Hf3Zr3N (R3)
functional: PBEsol
mass density: 10.05 g/cm³
DOS at the Fermi level: 0.73 per eV per atom

PdCrO2 delafossite
functional: r2SCAN
mass density: 7.08 g/cm³
energy above the convex hull of competing phases: -24 meV per atom
crystal binding energy relative to isolated atoms: 5.01 eV atom⁻¹
DOS at the Fermi level: 0.13 per eV per atom

Cs2TiF6 (Fm-3m)
functional: r2SCAN
mass density: 3.85 g/cm³
crystal binding energy relative to isolated atoms: 4.80 eV atom⁻¹
experiment: Cs2TiF6 (P-3m1): density = 4.1 g/cm³

Pu3B2 (Amm2)
functional: PBE
mass density: 15.35 g/cm³
energy above the convex hull of competing phases: 61 meV per atom
crystal binding energy relative to isolated atoms: 4.71 eV atom⁻¹
DOS at the Fermi level: 2.13 per eV per atom

RhAsS (Pca21), non-spin-polarized
functional: r2SCAN
mass density: 7.11 g/cm³
crystal binding energy relative to isolated atoms: 4.50 eV atom⁻¹
experiment: RhAsS (pyrite type, Pa-3): density = 7.22 g/cm³ (298 K, X-ray density)

TiNb3Re4C2 (P4mm), non-spin-polarized
functional: r2SCAN
mass density: 13.19 g/cm³
crystal binding energy relative to isolated atoms: 7.35 eV atom⁻¹
DOS at the Fermi level: 0.34 per eV per atom

Pt3Ga (I4/mcm)
functional: PBE
mass density: 17.71 g/cm³
energy above the convex hull of competing phases: 2 meV per atom
crystal binding energy relative to isolated atoms: 5.25 eV atom⁻¹
DOS at the Fermi level: 0.58 per eV per atom

vacancy-ordered double perovskite Cs2PtI6
functional: r²SCAN+rVV10
mass density: 5.58 g/cm³
energy above the convex hull of competing phases: -77 meV per atom
crystal binding energy relative to isolated atoms: 2.79 eV atom⁻¹

Rb2RhH5 (P4/mmm)
functional: r2SCAN
mass density: 3.34 g/cm³
energy above the convex hull of competing phases: 58 meV per atom
crystal binding energy relative to isolated atoms: 2.64 eV atom⁻¹

Tm3Mg (Fm-3m)
functional: PBE
mass density: 7.79 g/cm³
DOS at the Fermi level: 1.21 per eV per atom

AgReO4 (I-42m)
functional: r2SCAN
mass density: 6.42 g/cm³
energy above the convex hull of competing phases: 48 meV per atom
crystal binding energy relative to isolated atoms: 5.00 eV atom⁻¹
experiment: AgReO4 (I41/a): density = 7.05 g/cm³ (298 K)

HgIn2Se2 (P-6m2)
functional: r2SCAN
mass density: 6.04 g/cm³
energy above the convex hull of competing phases: 38 meV per atom
crystal binding energy relative to isolated atoms: 2.57 eV atom⁻¹

BaMg3SiN4 (I41/a)
functional: r2SCAN
mass density: 4.17 g/cm³
energy above the convex hull of competing phases: -10 meV per atom
crystal binding energy relative to isolated atoms: 4.58 eV atom⁻¹

CaPdH2 (P4/mmm)
functional: PBEsol
mass density: 5.26 g/cm³
DOS at the Fermi level: 0.27 per eV per atom

Cs2AgAsBr6 (Fm-3m)
functional: r2SCAN
mass density: 4.678 g/cm³
mean distance to the closest neighbouring atom: 2.923 Å
cell parameter a: 10.96 Å
mean As-site bond distance (CN = 6): 2.666 Å

TiVH3 (Cmmm), no spin
functional: r2SCAN
mass density: 4.48 g/cm³
crystal binding energy relative to isolated atoms: 3.60 eV atom⁻¹
DOS at the Fermi level: 0.318 per eV per atom

CoI2 (R-3m)
functional: r²SCAN+rVV10
mass density: 5.65 g/cm³
crystal binding energy relative to isolated atoms: 2.88 eV atom⁻¹
experiment: CoI2 (P-3m1): cohesive energy = 2.52 eV per atom (heats of formation); CoI2 (β): density = 5.45 g/cm³ (298 K)

Ti2In5 (P4/mbm)
functional: r2SCAN
mass density: 7.37 g/cm³
energy above the convex hull of competing phases: -101 meV per atom
crystal binding energy relative to isolated atoms: 3.30 eV atom⁻¹
DOS at the Fermi level: 0.37 per eV per atom

Ba2(BF4)F3 (I-4m2)
functional: PBEsol
mass density: 4.25 g/cm³

CsKCoO3 (Ama2)
functional: r²SCAN+U
mass density: 3.86 g/cm³
energy above the convex hull of competing phases: 28 meV per atom

CdSnAs2 (P-4m2)
functional: r2SCAN
mass density: 5.58 g/cm³
energy above the convex hull of competing phases: 24 meV per atom
crystal binding energy relative to isolated atoms: 2.69 eV atom⁻¹
DOS at the Fermi level: 0.01 per eV per atom
experiment: CdSnAs2 (chalcopyrite, I-42d): density = 5.71 g/cm³ (298 K)

Ba2PbO (I4/mcm)
functional: PBE
mass density: 5.88 g/cm³
energy above the convex hull of competing phases: 4 meV per atom
crystal binding energy relative to isolated atoms: 4.01 eV atom⁻¹
DOS at the Fermi level: 0.64 per eV per atom

MnZrSe3 (Fddd)
functional: r2SCAN
mass density: 5.29 g/cm³
energy above the convex hull of competing phases: 50 meV per atom
crystal binding energy relative to isolated atoms: 4.57 eV atom⁻¹

Co3Fe9O16 (P2/m)
functional: r²SCAN+U
mass density: 5.24 g/cm³
energy above the convex hull of competing phases: 5 meV per atom
DOS at the Fermi level: 0.10 per eV per atom

RuSiP3 (P-1)
functional: r2SCAN
mass density: 4.61 g/cm³
energy above the convex hull of competing phases: 86 meV per atom
crystal binding energy relative to isolated atoms: 4.67 eV atom⁻¹

KB5O7(OH)2·H2O (P21/c)
functional: r²SCAN+rVV10
mass density: 2.20 g/cm³
energy above the convex hull of competing phases: -6 meV per atom
crystal binding energy relative to isolated atoms: 5.69 eV atom⁻¹

Fe4V3O13 (Cm)
functional: r²SCAN+U
mass density: 1.86 g/cm³

LaMgZn2 (Fm-3m)
functional: r2SCAN
mass density: 5.54 g/cm³
energy above the convex hull of competing phases: -31 meV per atom
crystal binding energy relative to isolated atoms: 2.49 eV atom⁻¹
DOS at the Fermi level: 0.39 per eV per atom

1T-SnSe2 (P-3m1)
functional: r²SCAN+rVV10
mass density: 5.80 g/cm³
energy above the convex hull of competing phases: -64 meV per atom
crystal binding energy relative to isolated atoms: 3.37 eV atom⁻¹
experiment: density = 6.01 g/cm³ (trigonal), cohesive energy = 3.03 eV per atom (heats of formation)

CuCl-IV
functional: r²SCAN+rVV10
mass density: 4.85 g/cm³
crystal binding energy relative to isolated atoms: 3.30 eV atom⁻¹
experiment: CuCl (F-43m): cohesive energy = 3.16 eV per atom (heats of formation); CuCl (γ, zincblende, F-43m): density = 4.14 g/cm³

YbPaOs2 (Fm-3m)
functional: r2SCAN
mass density: 16.70 g/cm³
crystal binding energy relative to isolated atoms: 6.35 eV atom⁻¹
DOS at the Fermi level: 0.79 per eV per atom

YSc6NI12 (R-3)
functional: r²SCAN+rVV10
mass density: 5.00 g/cm³
crystal binding energy relative to isolated atoms: 4.00 eV atom⁻¹